Task: estimate the vdW-DF result for L12 Pd3Pb.
Answer: volume of the unit cell (4 atoms) 75.18 Å³ and volume per atom 18.79 Å³

Task: estimate the LDA result for Ca2InN in #63.
Answer: cell volume 327.9 Å³ and number of atoms in the cell 16

Q: What does PBE give for fluorite-type SiO2 in Fm-3m?
A: The unit-cell volume (Z = 4) is 96.12 Å³ and the volume per atom is 8.010 Å³.

Q: What does PBEsol give for Al3In9P2Sb10 in #8?
A: The unit-cell volume (Z = 2) is 1513 Å³.